DFT results

crystal & symmetry & method & result \\
\hline
IrPt$_7$ & Fm$\bar{3}$m, No. 225 & DFT (r2SCAN) & ω$_p$ 7.01 eV; rms band velocity at the Fermi level 4.02 ×10⁵ m/s; electrical resistivity times electron MFP 4.53 ×10⁻¹⁶ Ω m² \\
Sc2RuB6 & Pbam & DFT (r2SCAN) & ω$_p$ 1.88 eV; rms band velocity at the Fermi level 3.59 ×10⁵ m/s; electrical resistivity times electron MFP 55.1 ×10⁻¹⁶ Ω m²; lowest free-carrier plasma energy 1.24 eV; ħω_p (max) 2.20 eV; best-axis ρλ 41.7 ×10⁻¹⁶ Ω m² \\
Hf3Nb2In3 & Immm & DFT (r2SCAN) & ω$_p$ 2.65 eV; rms band velocity at the Fermi level 2.85 ×10⁵ m/s; electrical resistivity times electron MFP 21.5 ×10⁻¹⁶ Ω m²; lowest free-carrier plasma energy 2.47 eV; ħω_p (max) 2.86 eV; best-axis ρλ 18.5 ×10⁻¹⁶ Ω m² \\
Ag$_2$InAl$_2$ & P4/mbm, No. 127 & DFT (r2SCAN) & ω$_p$ 6.49 eV; rms band velocity at the Fermi level 10.6 ×10⁵ m/s; electrical resistivity times electron MFP 12.7 ×10⁻¹⁶ Ω m²; lowest free-carrier plasma energy 6.45 eV; ħω_p (max) 6.56 eV; best-axis ρλ 11.7 ×10⁻¹⁶ Ω m² \\